Calculated properties

## monoclinic sodium zinc phosphate (NaZnPO4) (space group P21/c), Va_{Na}
r2SCAN with HSE06 band edges results
remark: further charges may be stable
ZPL (e⁻ capture at q = 0): 4.08 eV
d_FC (electron capture, initial charge state 0): 1.45 eV
average phonon energy ⟨ħω⟩ for electron trapping at a defect of charge 0: 75 meV
Huang–Rhys factor S (lower bound, electron capture, q = 0): 19.4
classical barrier for nonradiative electron capture in the 0 charge state: 1.20 eV
vertical emission energy for radiative electron capture by the 0 state: 2.64 eV

## rhombohedral B2Al5P7 (space group R3m)
DFT-r2SCAN results
formation energy per atom: -0.44 eV atom⁻¹